DFT results

Calculations on C54-TiSi2(111)//Si(001) interface, Sb on Si site (1.12 x 10^14 cm^-2) with HSE06 hybrid DFT (remark: an idealized interface; the same calculation in r2SCAN failed its lab check) yield a change in n-type Schottky barrier height (doped − undoped) of -0.01 eV.

Calculations on antimony replacing silicon at the interface between WSi2(110) and Si(001) (1.12 x 10^14 cm^-2) with r2SCAN meta-GGA (remark: a nearly equal site gives another shift; an idealized interface; this method failed its lab check) yield a change in n-type Schottky barrier height (doped − undoped) of -0.14 eV.

Calculations on carbon replacing silicon at the interface between IrSi(001) and Si(111) (1.3 x 10^14 cm^-2) with HSE06 hybrid DFT (remark: another sort of site lies lower; an idealized interface; the same calculation in r2SCAN failed its lab check) yield a change in n-type Schottky barrier height (doped − undoped) of 0.01 eV.

Calculations on palladium contact on GaN, Pd(001)/GaN(0001), with zinc on the gallium site at the interface (1.42 x 10^14 cm^-2) with r2SCAN meta-GGA (remark: a lone dopant may differ; an idealized interface; this method failed its lab check on Si and Ge) yield a change in n-type Schottky barrier height (doped − undoped) of 0.09 eV.

With HSE06 hybrid DFT, we obtain for interstitial H at the TiN(111)/4H-SiC(0001) interface (3.05 x 10^14 cm^-2) (remark: an idealized interface; the same calculation in r2SCAN failed its lab check on Si and Ge) a change in n-type Schottky barrier height (doped − undoped) of -0.37 eV.

Calculations on W in place of Ni at the interface of NiSi(001) on Si(001) (1.12×10¹⁴ per cm²) with HSE06 hybrid DFT (remark: a lone dopant may differ; an idealized interface; the same calculation in r2SCAN failed its lab check) yield a change in n-type Schottky barrier height (doped − undoped) of -0.09 eV.